Computed values

## MoGa$_2$O$_5$ (P2$_1$/c)
r²SCAN results
total spin moment per formula unit: 0.00 μB

## TmTe$_5$ (Cmcm)
r²SCAN+rVV10 results
remark: 4f moments left out
total magnetic moment: 0.00 μB/formula unit

## Ga$_4$BaC$_5$ (Pm)
r²SCAN+rVV10 results
net moment per formula unit: 0.00 μB

## Mo$_2$VCsO$_8$ (P$\bar{3}$m1)
PBEsol results
remark: other calculations of this phase find no net moment
net magnetic moment: 2.00 μB per formula unit

## RbLiO (P4/nmm)
optB86b-vdW results
magnetic moment: 0.00 μB/formula unit

## Ag$_3$Cl$_3$F$_2$ (Cm)
r²SCAN results
magnetic moment: 0.00 μB per formula unit

## CsNbBr3 (P-6m2)
r²SCAN+rVV10 results
magnetic moment per formula unit: 0.00 μB

## Cd$_2$Hg$_2$MgSe$_5$ (I$\bar{4}$m2)
r²SCAN+rVV10 results
total spin moment: 0.00 μB per formula unit

## full-Heusler SnRh$_2$Ni
revPBE results
net magnetic moment: 1.05 μB per formula unit

## nickel monocarbide (NiC) (P$\bar{3}$m1)
r²SCAN+rVV10 results
remark: the magnetic order is undecided
net moment per formula unit: 0.73 μB

## SnZnCuCrVMg (R$\bar{3}$m)
r²SCAN results
total spin moment: 0.00 μB/formula unit

## L10 iron platinum
PBE results
total magnetic moment per formula unit: 3.25 μB

## FeCoKS$_2$ (C222)
r²SCAN results
net magnetic moment per f.u.: 0.00 μ_B

## Sm4Mn2FeB6 (R-3m)
r²SCAN results
remark: 4f moments left out
magnetic moment: 0.00 μB per formula unit

## CrNb$_2$Mg$_2$O$_8$ (C2/c)
r²SCAN results
total spin moment: 0.00 μB/formula unit

## Bi$_8$Zn$_7$RuMn$_8$ (Fm$\bar{3}$m)
PBE results
net magnetic moment: 0.00 μB per formula unit